DFT results

CVMo (P2/m) was studied in r²SCAN, where its unit-cell volume equals 69.87 Å³ and its number of formula units Z equals 2. Within PET-OMat-S+D3(BJ) (machine-learned potential), CdHgAsBr (R3m) is found to have a unit-cell volume (hexagonal axes) of 377.7 Å³ and a number of atoms in the cell of 12. Within r²SCAN, GdYCu2O4 (P-3m1) is found to have a unit-cell volume of 125.3 Å³ and a number of formula units Z of 1. S (P3_221) was studied in r2SCAN+D3(BJ), where its unit-cell volume equals 214.4 Å³, its number of atoms in the cell equals 9 and its volume per atom equals 23.82 Å³. Within r²SCAN, BeB3O5F (Pc) is found to have a unit-cell volume of 157.8 Å³ and a number of atoms in the cell of 20. Within mBEEF, TiFeP (P-62m) is found to have a unit-cell volume (Z = 3) of 107.0 Å³. Within HSE06, VMnAl (I4mm) is found to have a unit-cell volume of 74.87 Å³ and a number of formula units Z of 2. Within HSE06, SrO (P6_3/mmc) is found to have a unit-cell volume of 80.86 Å³, a number of atoms in the cell of 4 and a volume per atom of 20.21 Å³. MnGeTe3 (R-3) was studied in r2SCAN+rVV10, where its unit-cell volume (hexagonal axes) equals 852.3 Å³ and its number of formula units Z equals 6. Within SevenNet-l3i5 (machine-learned potential), marcasite-type RuP2 (Pnnm) is found to have a unit-cell volume of 88.43 Å³ and a number of formula units Z of 2. Ca2Pt2Al (C2/c) was studied in r²SCAN, where its unit-cell volume (Z = 4) equals 426.4 Å³ and its volume per atom equals 21.32 Å³. ordered Ge0.25Si0.75O2 (C2) was studied in rigid-ion Morse (force field), where its unit-cell volume (24 atoms) equals 347.7 Å³. cubic HfO2 (Fm-3m) was studied in PET-OMAD-S+D3(BJ) (machine-learned potential), where its unit-cell volume equals 125.3 Å³, its number of formula units Z equals 4 and its volume per atom equals 10.45 Å³. NbW (Cmmm) was studied in MACE-MPA-0 (machine-learned potential), where its unit-cell volume (4 atoms) equals 68.03 Å³ and its volume per atom equals 17.01 Å³. ZnGeWO6 (P-31c) was studied in PBEsol, where its unit-cell volume equals 182.6 Å³ and its number of atoms in the cell equals 18. Within r2SCAN+rVV10, YBi2O4Br (P4/mmm) is found to have a unit-cell volume (Z = 1) of 136.7 Å³ and a volume per atom of 17.09 Å³. ZrVSbO7 (Cmce) was studied in r2SCAN+rVV10, where its unit-cell volume equals 1122 Å³, its number of atoms in the cell equals 80 and its volume per atom equals 14.02 Å³. ZrNb2MoC4 (R-3m) was studied in r²SCAN, where its unit-cell volume (hexagonal axes) equals 274.1 Å³ and its number of formula units Z equals 3. LiNbO3-type ZnSnO3 (R3c) was studied in LDA, where its unit-cell volume (hexagonal axes, Z = 6) equals 331.0 Å³. Within r²SCAN, Mg2Hg3S4Se (I-4m2) is found to have a unit-cell volume of 507.8 Å³, a number of formula units Z of 2 and a volume per atom of 25.39 Å³. Rb3YI6 (R-3) was studied in LAK, where its unit-cell volume (hexagonal axes, 30 atoms) equals 1533 Å³ and its volume per atom equals 51.11 Å³. η-Mn3N2 (I4/mmm) was studied in PBEsol (remark: not the ground state), where its unit-cell volume (Z = 2) equals 92.49 Å³. Within PET-OMAD-S (machine-learned potential), Sr2HgSn (Pm-3m) is found to have a unit-cell volume of 496.5 Å³ and a number of atoms in the cell of 16. Within r²SCAN, NaLi2AgIn2Ga2S8 (C2) is found to have a unit-cell volume of 728.3 Å³ and a number of formula units Z of 2.